At the r2SCAN+rVV10 level, MnPd3Te8 (C2/m, No. 12) shows a Mn spin moment magnitude (with SOC) of 3.72 μB. At the r²SCAN level, Na3Cu2SbO6 (C2/m, No. 12) shows a Cu spin moment magnitude (with SOC) of 0.66 μB and an O spin moment magnitude (with SOC) of 0.10 μB. At the r2SCAN+rVV10 level, CsAuPaTe3 (Cmcm, No. 63) shows a Pa spin moment magnitude (with SOC) of 0.98 μB. At the r²SCAN level, AuCr4S8 (F-43m, No. 216) shows an Au spin moment magnitude (with SOC) of 0.19 μB, a Cr spin moment magnitude (with SOC) of 2.57 μB, a S spin moment magnitude (with SOC) of 0.17 μB and a net μ_spin (SOC) of 9.61 μB per formula unit. According to r²SCAN, UNH (R-3m) has a U spin moment magnitude (with SOC) of 1.42 μB and a net μ_spin (SOC) of 1.87 μB per formula unit. At the r2SCAN+rVV10 level, Cs2Pa2NpSe6 (C2/m) shows a Pa spin moment magnitude (with SOC) of 1.09 μB and a Np spin moment magnitude (with SOC) of 3.54 μB. According to r²SCAN, Laves phase U2Fe3Ge (P63/mmc) has a U spin moment magnitude (with SOC) of 1.62 μB, a Fe spin moment magnitude (with SOC) of 2.28 μB and a net μ_spin (SOC) of 2.13 μB per formula unit. According to r²SCAN, Hf4FePd (P4/mcc, No. 124) has a Fe spin moment magnitude (with SOC) of 1.10 μB. According to r2SCAN+rVV10, Pu2PCl2 (R-3m, No. 166) has a Pu spin moment magnitude (with SOC) of 4.66 μB. According to r²SCAN, Sr2MgPuS5 (Cmc21, No. 36) has a Pu spin moment magnitude (with SOC) of 3.81 μB and a net μ_spin (SOC) of 3.86 μB per formula unit. At the r²SCAN level, NaLi6IrO6 (C2/m, No. 12) shows an Ir spin moment magnitude (with SOC) of 0.77 μB. At the r²SCAN level, Cm6TeO12 (R-3, No. 148) shows a size of the spin moment μ_S per curium atom with spin-orbit interaction included of 6.12 μB. According to r²SCAN, TiCr2Pt9 (P4/mmm, No. 123) has a Cr spin moment magnitude (with SOC) of 3.18 μB and a net μ_spin (SOC) of 6.08 μB per formula unit. According to r²SCAN, Ti4Pd4Au (I4/mmm, No. 139) has a Ti spin moment magnitude (with SOC) of 0.38 μB and a net μ_spin (SOC) of 2.19 μB per formula unit. At the r²SCAN level, Ni3VTe2Se2 (Cmm2, No. 35) shows a Ni spin moment magnitude (with SOC) of 0.51 μB, a V spin moment magnitude (with SOC) of 0.49 μB and a net μ_spin (SOC) of 2.46 μB per formula unit. At the r²SCAN level, Mn2FeIrP2 (Pmc21, No. 26) shows a Fe spin moment magnitude (with SOC) of 1.32 μB. At the r²SCAN level, YHfCu2Ga2 (P-6m2, No. 187) shows an Y spin moment magnitude (with SOC) of 0.16 μB and a net μ_spin (SOC) of 0.77 μB per formula unit. According to r2SCAN+rVV10, TaNb2VSe8 (R3m, No. 160) has a Ta spin moment magnitude (with SOC) of 0.31 μB, a Nb spin moment magnitude (with SOC) of 0.52 μB, a V spin moment magnitude (with SOC) of 1.14 μB and a net μ_spin (SOC) of 3.39 μB per formula unit. At the r²SCAN level, AuGeTeO6 (C2/c) shows an Au spin moment magnitude (with SOC) of 0.46 μB. According to r2SCAN+U, Bi2MgVO6 (P21/c) has a V spin moment magnitude (with SOC) of 0.81 μB and a net μ_spin (SOC) of 0.99 μB per formula unit. At the r²SCAN level, Ir2VAl (P4/mmm, No. 123) shows a V spin moment magnitude (with SOC) of 0.75 μB. At the r2SCAN+U level, Ag2PuCl6 (P42/mnm, No. 136) shows a Pu spin moment magnitude (with SOC) of 3.77 μB and a net μ_spin (SOC) of 3.85 μB per formula unit. According to r2SCAN+U, cubic double perovskite Sr2CrReO6 has a Cr spin moment magnitude (with SOC) of 2.25 μB, a Re spin moment magnitude (with SOC) of 0.82 μB and a net μ_spin (SOC) of 1.06 μB per formula unit. According to r²SCAN, Ce2NiPuS5 (Cmc21) has a Ce spin moment magnitude (with SOC) of 0.94 μB, a Ni spin moment magnitude (with SOC) of 0.70 μB, a Pu spin moment magnitude (with SOC) of 4.35 μB and a net μ_spin (SOC) of 5.83 μB per formula unit. At the r2SCAN+U level, NaAlNpO5 (C2/c) shows a Np spin moment magnitude (with SOC) of 0.96 μB. At the r2SCAN+rVV10 level, Cu2MnSnTe2Se2 (C2, No. 5) shows a Mn spin moment magnitude (with SOC) of 4.22 μB. At the r2SCAN+U level, PaPuV2O8 (P1) shows a Pu spin moment magnitude (with SOC) of 3.46 μB and a net μ_spin (SOC) of 6.84 μB per formula unit. According to r²SCAN, RbRhTeO6 (P312, No. 149) has a Rh spin moment magnitude (with SOC) of 0.86 μB. According to r2SCAN+U+rVV10, CoSb2S2O4F12 (P-1, No. 2) has a Co spin moment magnitude (with SOC) of 2.64 μB and a net μ_spin (SOC) of 3.00 μB per formula unit. According to r²SCAN, Pb2CuPuO8 (C2/m, No. 12) has a Cu spin moment magnitude (with SOC) of 0.56 μB and a Pu spin moment magnitude (with SOC) of 1.60 μB. At the r2SCAN+rVV10 level, Ni2VTe3 (P21/m, No. 11) shows a V spin moment magnitude (with SOC) of 1.23 μB. At the r2SCAN+U level, NaLiUF6 (P42nm) shows a U spin moment magnitude (with SOC) of 1.58 μB and a net μ_spin (SOC) of 1.91 μB per formula unit.